Computed values

Q: What does r²SCAN give for monoclinic KCrP$_{2}$Se$_{7}$ (space group C2)?
A: The total magnetic moment per atom is 0.00 Bohr magnetons per atom.